Simulation summary

Ag2HgGeSe2Te2 in Fmm2, -1.5% uniaxial strain along [100] by r2SCAN → first-shell Se bond distance (max.) 2.795 angstrom, average transverse strain 0.520 %
As2Se3 in #12, +2% [010] uniaxial strain by HSE06+D3 → first-shell Se bond distance (max.) 2.849 angstrom, average transverse strain -0.805 %